DFT results

Compound & Symmetry & System & Functional & Remark & Result \\
\hline
GaIn$_{2}$Te$_{3}$ & I4/mmm & (1 1 0) face, 9.1 Å film & PBEsol & doubtful & density of states within about 0.2 eV of the Fermi energy 0.396 states/eV per atom \\
YMgPt2 & P4/mmm & - & r2SCAN & - & C$_{abs}$/V of a small sphere in water (400–700 nm) 32 μm²/μm³; C$_{abs}$/V of a small sphere in water (700–1350 nm) 3.2 μm²/μm³ \\
AgIrY$_{2}$C & P4/mmm & (1 0 0) face, top layer YAg, then YIrC & r2SCAN & - & WF 3.01 eV \\
ordered Mg$_{0.875}$Cd$_{0.0625}$Zn$_{0.0625}$O & Pmmm & - & r2SCAN & without LO-TO splitting & ω$_{max}$(Γ) 647 cm-1 \\
PtIrFeV & Pmmm & - & r2SCAN & - & ⟨q$_{Bader}$⟩(V) 1.27 e; ⟨q$_{Bader}$⟩(Fe) 0.60 e; ⟨q$_{Bader}$⟩(Ir) -0.88 e; ⟨q$_{Bader}$⟩(Pt) -0.99 e \\
MgCu3 & I4/mmm & - & PET-OMat-S (machine-learned potential) & - & cell volume per atom 13.3 Å³ per atom \\
VMnTe$_{3}$ & R$\bar{3}$ & - & r2SCAN+rVV10 & - & cell volume per atom 25.6 Å³ per atom \\
NiCuF$_{5}$ & P$\bar{1}$ & - & HSE06 & - & largest sphere-integrated Ni moment magnitude 1.69 μ_B \\
Zn$_{2}$SrSi$_{2}$ & I4/mmm & - & r2SCAN & - & ΔE$_{f}$ -0.36 eV/atom \\
PtNi$_{2}$S$_{4}$ & Imma & - & r2SCAN & metallic, and in good metals electrons carry most of the heat & ratio of bulk to shear moduli (K/G) 2.13; longitudinal wave speed c$_{L}$ 5.07 km/s; transverse wave speed c$_{T}$ 2.72 km/s; v$_{m}$ 3.04 km/s; Debye temperature θ$_{D}$ 358 K; minimum lattice contribution to the thermal conductivity 0.92 W m-1 K-1 \\
C$_{14}$H$_{16}$N$_{2}$O$_{8}$Zn & P$\bar{1}$ & - & HSE06 & - & calculated electronic band gap of a single layer 2.89 eV \\
SnHgCa & P6$_{3}$/mmc & - & r2SCAN & - & dip position in the reflection spectrum 420 nm; reflectance at the dip minimum 46 % \\
CuMgBaAs$_{2}$ & I$\bar{4}$m2 & - & r2SCAN & - & main component V$_{zz}$ of the EFG tensor at As -10.4 ×10²¹ V/m²; η$_{Q}$(As) 0.33; magnitude of e²qQ/h at the As site 78.4 MHz; maximum arsenic nuclear quadrupole resonance (NQR) frequency 39.9 MHz \\
WRu$_{2}$Ba$_{4}$O$_{12}$ & R3m & - & r2SCAN shifted to the HSE06 gap & - & calculated E$_{onset}$ − E$_{g}$ 0.25 eV; photon energy at which the direct absorption coefficient reaches 10 μm⁻¹ 2.28 eV; direct absorption coefficient at 589 nm 1.1 per μm; ideal PCE at 0.5 μm absorber thickness (direct transitions only) 15.9 % \\
Pd$_{3}$Mg$_{2}$Sb & P$\bar{3}$m1 & +2.4% biaxial strain in the (0001) plane, other dimensions held & OFR2 & doubtful & ΔE vs. the undeformed cell 14.64 meV/atom \\
InCuS$_{2}$ & R3m & - & r2SCAN & - & colour parameter L* 57; a* 2; CIE b* -1; chroma C* 2 \\